First-principles data

We ran DFT-r2SCAN on Ba13Mg2 [P-1] and found that its log moment slope with log volume is 0.20 and its hydrostatic bulk modulus is 8.8 GPa. When the 99Ru Mössbauer spectrum of Nb5Ru4Si4 [I4/m] is calculated with DFT-r2SCAN, the isomer shift against Ru metal (Ru) is -0.10 mm/s, the quadrupole coupling (Ru) is 0.28 mm/s, the field gradient Vzz (Ru) is 3.64 ×10²¹ V/m² and the field gradient's asymmetry (Ru) is 0.30. When monoclinic calcium chromium tantalum oxide Ca2CrTaO6 [C2/m, No. 12] is calculated with DFT-r2SCAN (remark: doubtful), the hole mass (harmonic mean over directions) is 5.673 m_e. We ran DFT-r2SCAN on orthorhombic InSb(P2O7)2 [Pna2_1, No. 33] and found that its mean Bader basin volume (In) is 11.3 Å³, its mean Bader basin volume (Sb) is 8.5 Å³, its mean Bader basin volume (P) is 2.8 Å³ and its mean Bader basin volume (O) is 16.1 Å³. We ran DFT-r2SCAN on Sc2CoAu [P4/mmm] and found that its nearest neighbours (Sc–Au) is 2.85 Å and its nearest neighbours (Sc–Co) is 2.85 Å. When O on As's site next to interstitial H in zinc-blende AlAs [F-43m] is calculated with DFT-r2SCAN (remark: the host may rearrange around O_As–H_i(-2); at or just beyond a band edge in HSE06), the transition level above valence band (0/-2) is 1.92 eV. When Pt2GaB2 [C2/m] is calculated with DFT-r2SCAN, the density is 13.19 g/cm³, the energy above competing phases is 91 meV/atom, the cohesive energy is 5.60 eV/atom and the states at Fermi level is 0.24 per eV per atom. When monoclinic potassium lithium lanthanum bromide KLiLa2Br8 [P2/m, No. 10] is calculated with DFT-HSE06, the theoretical least direct gap is 4.65 eV, the theoretical band gap with spin-orbit coupling is 4.52 eV and the theoretical least direct gap with spin-orbit coupling is 4.52 eV. When Hf vacancy in 1T-HfS2 [P-3m1] is calculated with DFT-HSE06, the transition level above valence band (+2/0) is 0.53 eV, the transition level below conduction band (+2/0) is 1.35 eV, the transition level above valence band (0/-2) is 1.05 eV, the transition level below conduction band (0/-2) is 0.83 eV, the transition level above valence band (-2/-4) is 1.50 eV and the transition level below conduction band (-2/-4) is 0.38 eV. We ran DFT-r2SCAN on Cd3ZnCr8S16 [P63mc] and found that its largest atomic moment is 2.87 μB, its magnetisation is 0.53 T and its lead of parallel spins over the best other order is 3 meV per magnetic atom. When rhombohedral lanthanum iridium sulfide La2IrS [R-3m, No. 166] is calculated with r²SCAN+rVV10, the nearest neighbours (La–Ir) is 2.90 Å and the nearest neighbours (La–S) is 3.04 Å. When monoclinic cesium rubidium rhenium oxide Cs3RbRe2O8 [C2/m, No. 12] is calculated with r²SCAN shifted to the HSE06 gap, the theoretical onset above band gap is 0.02 eV, the onset of direct absorption at 10 per μm is 4.65 eV, the direct absorption at 589 nm is 0.00 per μm and the efficiency of an ideal solar cell 0.5 μm thick by direct absorption is 9.7 %. When zinc tungsten germanium oxide glass (Zn0.62W0.2Ge0.18O1.58) is calculated with r²SCAN+rVV10 (remark: a learned potential made the glass), the density is 5.85 g/cm³. We ran DFT-r2SCAN on hexagonal Hf6SiBi2 [P-62m, No. 189] and found that its colour CIELAB (L*) is 81, its colour CIELAB (a*) is -7, its colour CIELAB (b*) is 12 and its colour CIELAB (C*) is 13. When the (01-12) surface of TiMo4Mn3 [R-3m] is calculated with DFT-r2SCAN, the surface energy is 2.5 J/m2. When rock salt CdTe is calculated with r²SCAN+rVV10, the density is 7.20 g/cm³, the energy above competing phases is 125 meV/atom, the cohesive energy is 2.29 eV/atom and the states at Fermi level is 0.43 per eV per atom. Measurements on CdTe (F-43m) find a density of 5.85 g/cm³ (300 K). Measurements on CdTe (ZnS type, F-43m) find a cohesive energy of 2.15 eV per atom (atomization enthalpy at 298 K, thermochemical cycle). We ran DFT-r2SCAN on cubic Y6Ag16Al7 intermetallic [Fm-3m, No. 225] and found that its reflectance (450 nm) is 51 %, its reflectance (550 nm) is 54 %, its reflectance (633 nm) is 65 % and its reflectance (650 nm) is 67 %. We ran DFT-r2SCAN on Mn4GaAl3 [Pmmm] and found that its states at the Fermi level is 0.35 per eV per atom. We ran DFT-r2SCAN on tetragonal MnFePt2 intermetallic [P4/mmm, No. 123] and found that its states at the Fermi level is 0.37 per eV per atom. When the 99Ru Mössbauer spectrum of Ba8Rh3RuO16 [I4/mmm] is calculated with DFT-r2SCAN, the isomer shift against Ru metal (Ru) is -0.12 mm/s, the quadrupole coupling (Ru) is -0.42 mm/s, the field gradient Vzz (Ru) is -5.37 ×10²¹ V/m² and the field gradient's asymmetry (Ru) is 0.00. When Ca2NiWO6 [P21/c] is calculated with r²SCAN+U, the theoretical least direct gap is 3.44 eV. We ran r²SCAN+rVV10 on orthorhombic Ba2SbS3 [Immm, No. 71] and found that its mean Bader basin volume (Ba) is 26.9 Å³, its mean Bader basin volume (Sb) is 28.1 Å³ and its mean Bader basin volume (S) is 31.1 Å³. When tetragonal Fe2CuCo2NiGa2 [P-4m2, No. 115] is calculated with DFT-PBEsol, the density of states within about 0.4 eV of the Fermi level is 0.725 states/eV per atom, the spin polarisation near the Fermi level is -43.32 % and the largest spin moment on one atom is 2.549 μB. When monoclinic SrFe(PO4)F2 [P2_1/c, No. 14] (T/K = 300) is calculated with r²SCAN+U, the frequency below which heat is carried (50%) is 87 cm-1 and the frequency below which heat is carried (90%) is 383 cm-1. When Br_Se in trigonal HfPtS2Se2 [P-3m1, No. 164] (1 of 8 replaced) is calculated with r²SCANh, the theoretical widest gap near the Fermi level is 0.881 eV and the largest spin moment on one atom is 0.113 μB. We ran DD-RSH-CAM on Al_Ti in orthorhombic titanium tin oxide TiSn7O16 [Immm, No. 71] (remark: further charges may be stable) and found that its transition level above valence band (0/-1) is 1.83 eV and its transition level below conduction band (0/-1) is 2.74 eV. When monoclinic TlCuIF2 [P2_1/m, No. 11] is calculated with DFT-r2SCAN, the hole mass (at 13° from the normal to the ab plane) is 0.46 m_e, the hole mass (at 13° from a) is 2.8 m_e and the hole mass (along b) is 2.9 m_e. We ran DFT-r2SCAN on tetragonal HfZr2Ir intermetallic [I-42m, No. 121] (remark: the magnetic order is undecided) and found that its magnetic moment is 0.1 μB/atom. We ran DFT-r2SCAN on the D019 ZrNi3 (0001) surface [P6_3/mmc, No. 194] (NM calculation) and found that its surface energy is 2.2 J/m2. We ran DFT-r2SCAN on rhombohedral calcium rhodium fluoride CaRhF6 [R-3, No. 148] and found that its electron mass (in the ab plane) is 9.2 m_e and its electron mass (along c) is 7.2 m_e. When monoclinic Cu2MnSnTe2S2 [C2, No. 5] is calculated with DFT-r2SCAN, the magnetic moment is 0.0 μB/atom. We ran r²SCAN+rVV10 on a self-trapped electron in TeO2 [C2/c] and found that its trapping energy is 0.29 eV, its level below conduction band is 1.85 eV and its distortion energy is 1.56 eV.